Simulation summary

BiOs2O6 (C2/c)
functional: r²SCAN
plasma energy: 1.30 eV
RMS Fermi velocity: 1.60 ×10⁵ m/s
figure of merit ρ0λ: 49.8 ×10⁻¹⁶ Ω m²
lowest Drude plasma frequency: 1.01 eV
ħω_p (max): 1.57 eV
electrical resistivity times electron mean free path (ρ·λ) for transport along the best axis: 36.0 ×10⁻¹⁶ Ω m²